Calculated properties

At the r2SCAN+SOC level, KCdCrF6 [P-31c] shows an orbital moments (spins along c, Cr) of -0.026 μB and an orbital moments (spins along [1 −1 0], Cr) of -0.026 μB.
At the DFT (r2SCAN) level, SrGaSn [P3m1] shows a states at Fermi level with spin-orbit coupling of 0.37 per eV per atom.
According to r2SCAN+rVV10, AgBi2GaO5 [Pc] has a density of 8.37 g/cm³, an energy above competing phases of 69 meV/atom and a cohesive energy of 4.17 eV/atom.
At the DFT (r2SCAN) level, Ag2Ga2TeS3 [C2] shows an electron Frohlich coupling of 0.350, an electron polaron binding of 11 meV, an electron polaron mass of 0.16 m_e, a hole Frohlich coupling of 0.663, a hole polaron binding of 21 meV and a mean longitudinal polar phonon of 32 meV.